First-principles data

formula  space group  theory  result
BaPb4Se5  I4/m  HSE  calculated E_g (direct) 1.65 eV
BaTiIrO6  P312  HSE  calculated E_g (direct) 2.04 eV
Li2SO4·H2O  P21  GW (G0W0 from r2SCAN)  calculated E_g (direct) 9.80 eV; quasiparticle renormalization factor Z at the VBM 0.82; QP weight at the CBM 0.89
Th(AsO4)Cl  C2/m  r²SCAN  calculated E_g (direct) 4.58 eV; calculated band gap with SOC 4.60 eV
Fr2MnBr6  Fm-3m  HSE  calculated E_g (direct) 1.33 eV; calculated band gap with SOC 1.23 eV
Na2FeO3  P-1  HSE  calculated E_g (direct) 2.44 eV
zinc-blende MgS  -  HSE  calculated E_g (direct) 4.53 eV
Na2TlAg3Cl6  C2/m  r2SCAN+rVV10  calculated E_g (direct) 3.17 eV; calculated band gap with SOC 2.64 eV
La2MgVO6  R-3  HSE  calculated E_g (direct) 2.90 eV
C6H22Cl7N4Rh  C2/c  HSE  calculated E_g (direct) 3.61 eV; calculated band gap with SOC 3.53 eV
K2HfI2Br4  I4/mmm  HSE  calculated E_g (direct) 3.67 eV; calculated band gap with SOC 3.38 eV; calculated E_g^dir (with SOC) 3.38 eV
ordered AlSb0.5As0.5  Pmn2_1  HSE  calculated E_g (direct) 1.59 eV; calculated band gap with SOC 1.47 eV